DFT results

1. V6Pb2BaO18 (C2), shear strain of +1.5% between the [001] and [010] directions: DFT-r2SCAN min. optical phonon freq. at Γ (imag. as negative) 31.64 cm-1